r2SCAN meta-GGA predicts that RuNiCeGe2 (P4/nmm, #129) has a Vzz at the Ni nucleus of -2.24 ×10²¹ V/m², an EFG asymmetry (Ni) of 0.00, a magnitude of the Ni quadrupole coupling constant of 8.76 MHz, a position of the highest-frequency peak in the nickel NQR spectrum of 4.38 MHz, a Vzz at the Ru nucleus of 8.31 ×10²¹ V/m² and an EFG asymmetry (Ru) of 0.00.
r2SCAN meta-GGA predicts that Ti4CAs2 (Pbam, #55) has a net magnetization of 0.12 μB/atom.
r2SCAN+rVV10 gives the trigonal Ti2O (10-10)/orthorhombic P2O5 (100) interface a shortest nearest-neighbour distance across the interface of 1.93 Å and an interface dipole potential step ΔV of -1.14 eV.
r2SCAN with HSE06 band edges predicts that O_F in BaGaBO3F2 (P6_3/m, #176) has an unpaired electron number in the q = +2 state of 1, an unpaired electron number in the q = +1 state of 0.00, an unpaired electron number in the q = 0 state of 1 and an unpaired electron number in the q = -1 state of 0.00.
HSE06 hybrid DFT predicts that Bi4Ba8O17 (Cm, #8) has a computed smallest valence-to-conduction band separation at the same k-point of 1.90 eV, a computed band gap with SOC of 1.87 eV and a computed minimum direct band gap with spin-orbit coupling of 1.87 eV.
r2SCAN+rVV10 gives CmAtBr2 (C2/m, #12) a hull distance of 41 meV atom⁻¹, a calculated density of 6.36 g/cc, a net magnetic moment of 0.00 μB per formula unit and a formation energy with SOC of -1.682 eV atom⁻¹.
DFT (PBEsol) gives AgCu3 (Pmmn, #59) a volume of 12.7 A^3/atom.
r2SCAN meta-GGA predicts that ordered CaS0.25Se0.75 (Cmmm, #65) (-3.6% biaxial strain parallel to (001)) has a lowest zone-centre optic mode frequency (negative when imaginary) of 86.08 cm^-1, an average ε∞ of 5.096 and a directionally averaged long-wavelength refractive index of 2.257.
r2SCAN+U+rVV10 gives CoTeO4 (P2/m, #10) a 2p orbital population per O atom (occupied states) of 5.0 and an O 2p-band center vs. VBM (occupied states) of -3.70 eV.
vdW-DF2 gives ZnLi2SiS4 (I-42m, #121) a formation energy from the elements of -1.20 eV atom⁻¹.
r2SCAN meta-GGA predicts that Rh6Sr2P5 (I4/mmm, #139) has an unscreened intraband plasma energy of 3.66 eV, a minimum unscreened plasma energy over polarizations of 2.72 eV, an energy of the lowest-lying plasmon of 17.93 eV, a fraction of incident sunlight absorbed by an opaque specimen of 48 %, a T_lum (film thickness 10 nm) of 32 % and a width of the energy range where the principal components of Re ε differ in sign of 0.00 eV.
r2SCAN meta-GGA gives Sn2Mg2CaSr (P3m1, #156) a Vzz at the Sr nucleus of 0.13 ×10²¹ V/m², an EFG asymmetry (Sr) of 0.00, a magnitude of the Sr quadrupole coupling constant of 0.947 MHz, a position of the highest-frequency peak in the strontium NQR spectrum of 0.158 MHz, a Vzz at the Ca nucleus of -0.07 ×10²¹ V/m² and an EFG asymmetry (Ca) of 0.00.